Simulation summary

crystal	space group	case	theory	isomer shift against NpAl2 (Np) [mm/s]
NpLa2N4	Pbam, No. 55	Np-237 Moessbauer spectrometry	r2SCAN	-46